1. Sc2Ti2O5Se2 (I4/mmm): r2SCAN meta-GGA high-frequency dielectric constant 7.30, ionic permittivity 21.2, RI 2.70, birefringence Δn 0.178, below-bandgap Fresnel reflectance 0.211, α_e 27.5 Å³ per formula unit